compound; space group; method; result
La4AlIn3O4; I4mm; GGA-PBEsol; "volume of the unit cell 545.4 Å³; number of formula units Z 2"
antiperovskite Ba3SnO; Pm-3m; MACE-MPA-0 (machine-learned potential); volume of the unit cell (5 atoms) 165.8 Å³
europium rhodium arsenide (EuRh2As2); I4/mmm; MACE-MPA-0 (machine-learned potential); "volume of the unit cell 199.1 Å³; number of atoms in the cell 10"
Hg3STe2; P3m1; Stillinger-Weber (force field); volume of the unit cell (Z = 1) 183.1 Å³